DFT results

According to DFT-HSE06, H in an interstitial position in 2H-copper scandium oxide has a (+1/0) level relative to the valence band maximum of 1.52 eV, a (+1/0) level's depth below the conduction band minimum of 2.15 eV, a (0/−1) level relative to the valence band maximum of 2.09 eV and a (0/−1) level's depth below the conduction band minimum of 1.57 eV.

At the DFT-r2SCAN level, Zr on Hf's site in amorphous HfAl2O5 (mean over sites) (remark: the same calculation in HSE06 failed its lab check; a learned potential made the glass) shows a (+1/0) level relative to the valence band maximum of 0.12 eV and a (0/−1) level relative to the valence band maximum of 4.43 eV.

At the DFT-HSE06 level, O on F's site in Ge3F8 (P21/c) (site 4e at 0.02 0.56 0.36) shows a (+1/−1) level relative to the valence band maximum of 2.01 eV and a (+1/−1) level's depth below the conduction band minimum of 3.87 eV.

According to DD-RSH-CAM, Si on Ge's site in Zn2GeSiN4 (I-4) (remark: further charges may be stable) has a (+2/0) level relative to the valence band maximum of 0.08 eV and a (+2/0) level's depth below the conduction band minimum of 4.51 eV.

At the DD-RSH-CAM level, an Al-for-Zn substitution in ordered Mg0.25Zn0.75S (P-43m) shows a (+1/0) level relative to the valence band maximum of 4.32 eV, a (+1/0) level's depth below the conduction band minimum of 0.05 eV, a (0/−1) level relative to the valence band maximum of 4.34 eV and a (0/−1) level's depth below the conduction band minimum of 0.03 eV.

At the DFT-HSE06 level, the H self-interstitial in B1 lithium hydride shows a (+1/−1) level relative to the valence band maximum of 2.77 eV and a (+1/−1) level's depth below the conduction band minimum of 1.20 eV.

At the r²SCAN with HSE06 band edges level, Ni on Cu's site in Cu3PSe2S2 (Pmn21) (site 4b at 0.25 0.34 0.46) shows a (0/−1) level relative to the valence band maximum of 1.20 eV and a (0/−1) level's depth below the conduction band minimum of 0.38 eV.

According to DFT-HSE06, the O self-interstitial in Te2O3F2 (P-1) (remark: further charges may be stable) has a (+2/0) level relative to the valence band maximum of 1.51 eV and a (+2/0) level's depth below the conduction band minimum of 3.15 eV.

At the r²SCAN with HSE06 band edges level, an Al-for-Mg substitution in Mg3MoN4 (Pmn2_1) (at (0.25, 0.33, 0.5) on the 4b Wyckoff position) (remark: further charges may be stable) shows a (+1/0) level relative to the valence band maximum of 3.31 eV and a (+1/0) level's depth below the conduction band minimum of 0.94 eV.

According to r²SCAN+rVV10 with HSE06 band edges, Se vacancy in CdGa4Sb4Se (R3m) has a (0/−1) level relative to the valence band maximum of 0.64 eV, a (0/−1) level's depth below the conduction band minimum of 0.16 eV, a (−1/−2) level relative to the valence band maximum of 0.65 eV and a (−1/−2) level's depth below the conduction band minimum of 0.15 eV.

At the DFT-HSE06 level, a S-for-P substitution in LaSi2P6 (Cmc2_1) (at (0.21, 0.12, 0.04) on the 8b Wyckoff position) (remark: further charges may be stable) shows a (+1/−1) level relative to the valence band maximum of 1.30 eV and a (+1/−1) level's depth below the conduction band minimum of 0.15 eV.

At the DD-RSH-CAM level, a Si-site vacancy in ordered Ge0.3125Si0.6875 (P1) (1a site at (1.0, 0.5, 0.5)) shows a (+2/+1) level relative to the valence band maximum of 0.00 eV, a (+2/+1) level's depth below the conduction band minimum of 1.00 eV, a (+1/0) level relative to the valence band maximum of 0.19 eV and a (+1/0) level's depth below the conduction band minimum of 0.82 eV.